First-principles data

According to DFT (r2SCAN), the (11-20) surface of RuIr (P-6m2) (5.4 Å film) has an electron work function of 4.71 eV.
At the hybrid DFT (HSE06) level, AgMgS2O8 (C2/m) shows a calculated E_gap of 1.54 eV.
At the DFT (r2SCAN) level, Zn4Mg7La3 (C2/m) shows an elastic stiffness C44 of 25.5 GPa, an elastic stiffness C55 of 18.8 GPa, an elastic stiffness C66 of 21.5 GPa, an elastic stiffness C15 of 2.7 GPa, an elastic stiffness C25 of -8.3 GPa and an elastic stiffness C35 of 8.8 GPa.
At the DFT (r2SCAN) level, MoV12Si3 (Pmmm) shows a formation energy per atom of -0.38 eV atom⁻¹.
At the hybrid DFT (HSE06) level, the (010) surface plane of MoW2Nb (Immm) (thickness t = 4.5 Å) (remark: doubtful: it includes the strain energy of another functional's geometry) shows an E_surf of 3.28 J/m².
At the DFT (r2SCAN) level, K2ScIO6 (R-3m) shows a formation energy per atom of -1.80 eV atom⁻¹.
At the r2SCAN with HSE06 band edges level, an O vacancy in Nb3HfO6 (R-3) (at (0.02, 0.2, 0.67), Wyckoff 18f, defect E_form minimized over allowed chemical potentials) (remark: further charges may be stable) shows a defect formation energy with EF halfway between the VBM and CBM of 1.94 eV.
According to r2SCAN with HSE06 band edges, Cl on the As site in gallium arsenide (remark: further charges may be stable) has a (+2/0) thermodynamic transition level above the valence band edge of 1.04 eV and a (+2/0) thermodynamic transition level below the conduction band edge of 0.32 eV.
At the DFT (r2SCAN) level, Cu2AsS3 (Cmc21) shows an absorptive part of the interband relative permittivity at 0.5 eV of 7.9, an absorptive part of the interband relative permittivity at 0.75 eV of 8.0, an absorptive part of the interband relative permittivity at 1 eV of 8.4, an absorptive part of the interband relative permittivity at 1.25 eV of 5.6, an absorptive part of the interband relative permittivity at 1.5 eV of 4.6 and an absorptive part of the interband relative permittivity at 2 eV of 1.2.
According to r2SCAN+rVV10, vanadium(V) oxyfluoride (P21/c) has a pressure derivative of the band gap of -38.3 meV/GPa, a calculated dE_g/d ln V of 0.74 eV, a calculated dE_g^dir/d ln V of 0.55 eV and an incompressibility K of 19.3 GPa.
At the DFT (r2SCAN) level, Ga2ZnRh4Fe (P4/mmm) shows an occupation n_3d per Fe atom of 6.4, a centroid of the occupied Fe 3d PDOS (EF = 0) of -3.96 eV, an occupation n_4d per Rh atom of 8.5, a centroid of the occupied Rh 4d PDOS (EF = 0) of -2.78 eV, an occupation n_3d per Zn atom of 10 and a centroid of the occupied Zn 3d PDOS (EF = 0) of -7.30 eV.
At the rSCAN level, GaYO3 (Pm-3m) shows a harmonic average of the effective mass of holes over crystal directions of 0.797 m₀.
At the DFT (r2SCAN) level, Pt6Rh2CoSc3 (C2/m) (biaxial ε∥ = -2.4%, (001) plane) shows a density of states N(E) averaged over approximately EF ± 0.4 eV of 0.626 states/eV per atom, a spin polarization ratio near the Fermi energy of -10.64 %, a largest local magnetic moment (spin contribution) of 2.075 Bohr magnetons and a half-trace of the in-plane stress tensor (compression negative) of -11.47 GPa.
At the DFT (r2SCAN) level, InGeIrO6 (P-31c) shows an occupation n_5s per In atom of 0.5, a mean energy of the filled indium 5s states measured from the valence band edge of -6.46 eV, an occupation n_5p per In atom of 0.7, a mean energy of the filled indium 5p states measured from the valence band edge of -5.06 eV, an occupation n_4s per Ge atom of 0.6 and a mean energy of the filled germanium 4s states measured from the valence band edge of -8.41 eV.
According to DFT (r2SCAN), Mo2Rh5Ir (Amm2) has a density of states at the Fermi level with spin-orbit coupling of 0.78 per eV per atom.
At the evGW0@r2SCAN level, AlSeH (P1) shows a calculated E_gap of 3.27 eV.
At the r2SCAN+rVV10 level, the Ca2Ta2O7(100)/c-BN(110) interface shows a W_sep of 1.12 J/m², a shortest nearest-neighbor distance across the interface of 1.41 angstrom and an interfacial dipole shift of 0.03 eV.
According to r2SCAN+U, Ni3VO8As (C2/m) (T = 300 K) has an intragrain lattice thermal conductivity along a for a grain size of 100 nm of 5.8 W/m-K, a lattice contribution to the thermal conductivity along b within one grain of size 100 nm of 7.4 W/m-K and a κL along c in a single 100 nm grain of 7.4 W/m-K.
According to optB88-vdW, the (0001) surface plane of Zr3N2 (R-3c) (thickness t = 5.2 Å) has an electron work function of 4.21 eV.
According to DFT-PBEsol, Ga3InP3Sb (R3m) (remark: without LO-TO splitting) has a top zone-centre optical mode of 358 1/cm.
At the HSE06 + spin-orbit coupling level, electrons in the conduction band of alpha-tin(II) pyrophosphate shows a maximum power factor per unit relaxation time (PF/τ) for Seebeck magnitudes ≥ 100 μV/K at 300 K of 8.4 ×10¹⁰ W/(m K² s).
According to DFT (r2SCAN), AgSc2La (P4mm) has a shear modulus of 26.6 GPa, a modulus of elasticity of 68.3 GPa, a ν of 0.29, a crystal density of 5.40 g/cm^3, an incompressibility K of 52.8 GPa and a universal anisotropy factor AU of 0.93.
At the DFT (r2SCAN) level, Ni2CoMn (P4/mmm) shows an occupation n_3d per Mn atom of 5.7, a centroid of the occupied Mn 3d PDOS (EF = 0) of -2.53 eV, an occupation n_3d per Co atom of 7.7, a centroid of the occupied Co 3d PDOS (EF = 0) of -2.84 eV, an occupation n_3d per Ni atom of 8.8 and a centroid of the occupied Ni 3d PDOS (EF = 0) of -2.23 eV.
At the r2SCAN+rVV10 level, amorphous Si37.2O39.6N23.2 (remark: a learned potential made the glass; this method failed its lab check; its conductivities tend to be low) shows a thermal conductivity at 600 K from Allen-Feldman theory of 1.32 W/m-K.
According to SCAN+rVV10, InBiS3 (R3m) (in the BiInSe3 lattice) has an electron effective mass m* of 0.28 m₀.
According to DFT-PBEsol, Cd3Ni9CN2 (P-3m1) has a formation energy per atom of -0.12 eV atom⁻¹.
According to DFT (r2SCAN), the (31-42) surface plane of Ga3O7P (R3m) (remark: may be polar) has an E_surf of 1.55 J/m².
According to DFT (r2SCAN), the (011) surface of SrZr(PO4)2 (P-1) (ending in O (out of 3 O) over 2 O (out of 3 O) and O) has a Δz of surface O (positive away from the slab center) of -0.06 angstrom.
According to DFT (r2SCAN), HgZnPt2Hf2 (P-1) has a volume per atom of 17.9 A^3/atom.
According to r2SCAN+rVV10 with HSE06 band edges, a native Sr interstitial in SrRa2Se3 (P-3m1) has an unpaired electron count at charge +2 of 0.00 and an unpaired electron count at charge +1 of 1.
According to DFT (r2SCAN), ordered Mg4In2.5Ga0.5 (I-4) has a plasma energy ħω_p of 4.55 eV, an rms electron group velocity at EF of 6.80 ×10⁵ m/s, an interconnect figure of merit ρλ of 18.2 ×10⁻¹⁶ Ω m², a min. plasma freq. of 4.34 eV, a highest plasma frequency ωp in any direction of 4.93 eV and a ρλ along the most favorable axis of 17.6 ×10⁻¹⁶ Ω m².
According to r2SCAN+rVV10, Fm-3m Al(110) on Pnma LaGaO3(100) (remark: this method failed a lab check: work of separation) has a W_sep of 1.83 J/m².